[PBE+D3(BJ)] trigonal TaReS2Se2 (space group #156): volume of the unit cell = 114.4 Å³, number of formula units Z = 1
[PBE+U] Mn3O4F2 (space group Pnnm): volume of the conventional unit cell = 199.3 Å³, number of formula units Z = 2
[PBEsol] trigonal Cd2SSe (space group #156): unit-cell volume = 105.1 Å³, number of formula units Z = 1, volume per atom = 26.27 Å³
[PET-OMAD-S (machine-learned potential)] rhombohedral PbSi7 (space group #160): unit cell volume (hexagonal axes, 24 atoms) = 528.6 Å³